Simulation summary

[DFT-r2SCAN] Sc₄BBr₂Cl₃ [C2/m]: colour CIELAB (L*) = 58, colour CIELAB (a*) = 4, colour CIELAB (b*) = 18, colour CIELAB (C*) = 19
[DFT-r2SCAN] ScAg2Zn [F-43m]: colour CIELAB (L*) = 74, colour CIELAB (a*) = 1, colour CIELAB (b*) = 10, colour CIELAB (C*) = 10
[DFT-r2SCAN] CaMgGa₄ [Immm]: colour CIELAB (L*) = 85, colour CIELAB (a*) = -1, colour CIELAB (b*) = -2, colour CIELAB (C*) = 3
[DFT-r2SCAN] ScCo₂Al [Fm3̄m]: colour CIELAB (L*) = 76, colour CIELAB (a*) = 1, colour CIELAB (b*) = 2, colour CIELAB (C*) = 2
[DFT-r2SCAN] PdGaAl [F4̄3m]: colour CIELAB (L*) = 90, colour CIELAB (a*) = -3, colour CIELAB (b*) = 38, colour CIELAB (C*) = 38
[DFT-r2SCAN] Y₆BiP₂S₃ [C2/m]: colour CIELAB (L*) = 54, colour CIELAB (a*) = -3, colour CIELAB (b*) = -9, colour CIELAB (C*) = 9
[DFT-r2SCAN] Ca4PdCu3 [Pmm2]: colour CIELAB (L*) = 83, colour CIELAB (a*) = -2, colour CIELAB (b*) = 12, colour CIELAB (C*) = 12
[r2SCAN+rVV10] GeTeSe [Immm]: colour CIELAB (L*) = 63, colour CIELAB (a*) = -2, colour CIELAB (b*) = 0.00, colour CIELAB (C*) = 2